With r²SCAN+U, we obtain for triclinic Cu5Cr2O10 (P-1, #2) a shear modulus of 30.2 GPa, a Young's modulus of 79.1 GPa, a Poisson ratio of 0.31, a density of 4.76 g/cm³, a hydrostatic bulk modulus of 59.8 GPa and a universal anisotropy index of 1.7.
Calculations on the (100) surface of A15 Mo3Os (Pm-3n) with r2SCAN yield a surface energy of 3.09 J/m2.
Calculations on FeNiAl2 (P4/mmm) with r2SCAN yield a mean Bader charge (Fe) of -2.13 e, a mean Bader charge (Ni) of -1.62 e and a mean Bader charge (Al) of 1.87 e.
With HSE06, we obtain for Cr(BF4)Cl (C2/m) a calculated least direct gap of 4.38 eV.
With r²SCAN+rVV10, we obtain for R-3m PdCoO2 (0001) with a Pm-3m VIr3 (111) overlayer a work of separation of 5.39 J/m², a shortest distance across of 2.68 Å and a contact potential of 0.77 eV.
With r²SCAN+rVV10, we obtain for Pnma SrSnO3 (001) with a C2/m Nb2Se (100) overlayer (remark: this method failed a lab check: work of separation) a work of separation of 2.58 J/m².
With r2SCAN, we obtain for ScPtAg2 (I4/mmm) a plasma frequency of 4.67 eV, a rms Fermi velocity of 5.95 ×10⁵ m/s, a resistivity times mean free path of 15.5 ×10⁻¹⁶ Ω m², a lowest plasma frequency of 4.09 eV, a highest plasma frequency of 4.94 eV and a resistivity times mean free path along best axis of 14.0 ×10⁻¹⁶ Ω m².
Calculations on tetragonal HfCo2Al (P4/mmm, #123) with MACE-MPA-0 (machine-learned potential) yield an elastic constant C44 of 95.79 GPa, a Poisson's ratio (Hill average) of 0.301, a longitudinal speed of sound in a polycrystal of 5.343 km/s, a transverse speed of sound in a polycrystal of 2.849 km/s and an elastic Debye temperature of 397.0 K.
With PET-OMAD-S (machine-learned potential), we obtain for rhombohedral Au4In3Sn3Sb2 (R3m, #160) (under biaxial strain of +0.5% in the (0001) plane) an energy relative to the unstrained cell of 0.082 meV/atom and a mean in-plane stress, positive in tension of 0.098 GPa.
With r²SCAN+rVV10, we obtain for vulcanite CuTe (Pmmn, #59) a states at the Fermi level per eV per atom of its element (Cu 3d) of 0.17, a states at the Fermi level per eV per atom of its element (Te 5s) of 0.015 and a states at the Fermi level per eV per atom of its element (Te 5p) of 0.50.
Calculations on glassy 67.5TiO2-20.5Al2O3-11.9Nb2O5 (mol%) with r²SCAN+rVV10 (remark: a learned potential made the glass) yield a density of 3.91 g/cm³.
With HSE06 with spin–orbit coupling, we obtain for the Ga0.875In0.125As/Ga0.4375In0.5625P interface, pseudomorphic on Ga0.875In0.125As(001) an electron barrier from the first layer into the second of 0.273 eV, a hole barrier from the first layer into the second of 0.458 eV, a calculated first layer's gap of 1.05 eV and a calculated second layer's gap of 1.78 eV.
Calculations on monoclinic Na3Al(HPO4)(PO4)(OH) (C2/m, #12) with r2SCAN yield a gap slope with pressure of 80.0 meV/GPa, a calculated gap slope with log volume of -5.24 eV, a calculated least direct gap slope with log volume of -5.26 eV and a hydrostatic bulk modulus of 65.4 GPa.
With r2SCAN, we obtain for cubic Zr6Rh7Ga16 (Fm-3m, #225) an electrons per atom (filled shells, Zr 4d) of 3.1, a band centre from the Fermi level (filled shells, Zr 4d) of -1.94 eV, an electrons per atom (filled shells, Rh 4d) of 8.4, a band centre from the Fermi level (filled shells, Rh 4d) of -2.80 eV, an electrons per atom (filled shells, Ga 4s) of 1.0 and a band centre from the Fermi level (filled shells, Ga 4s) of -7.13 eV.
With r2SCAN, we obtain for tetragonal ordered Hf0.5Ti0.5N (I41/amd, #141) a highest phonon frequency of 630 cm-1, a mean phonon frequency of 347 cm-1, a Debye temperature of the mean phonon frequency of 665 K, a widest phonon gap of 176 cm-1, a zero point energy of 64.5 meV/atom and an isochoric specific heat at 298 K of 0.303 J/(g K).
With r²SCAN+rVV10, we obtain for triclinic Ga2MoSe6 (P1, #1) a net moment of 0.01 μB/atom.